DFT results

| Formula | Space group | Theory | Result |
|---|---|---|---|
| Tl2PuSnTe4 | P2/m | r2SCAN+rVV10 | occupation n_5s per Sn atom 1.8; centre of gravity of the occupied Sn 5s states with respect to the Fermi energy -5.92 eV; occupation n_5p per Sn atom 1.9; occupation n_5s per Te atom 1.7; centre of gravity of the occupied Te 5s states with respect to the Fermi energy -10.77 eV; occupation n_5p per Te atom 4.3 |
| Eu2(SO4)3 | R-3c | r2SCAN | occupation n_2p per O atom 4.8; mean energy of the filled oxygen 2p states measured from the valence band edge -2.76 eV |
| cesium selenocyanate | Pnma | r2SCAN+rVV10 | occupation n_5p per Cs atom 6.0; mean energy of the filled cesium 5p states measured from the valence band edge -7.27 eV; occupation n_2p per C atom 2.2; mean energy of the filled carbon 2p states measured from the valence band edge -3.85 eV; occupation n_2p per N atom 3.7; mean energy of the filled nitrogen 2p states measured from the valence band edge -3.33 eV |
| La4AgSiN | Cmcm | r2SCAN | occupation n_5d per La atom 1.9; centre of gravity of the occupied La 5d states with respect to the Fermi energy -1.74 eV; occupation n_4f per La atom 0.2; centre of gravity of the occupied La 4f states with respect to the Fermi energy -1.81 eV; occupation n_4d per Ag atom 9.7; centre of gravity of the occupied Ag 4d states with respect to the Fermi energy -5.06 eV |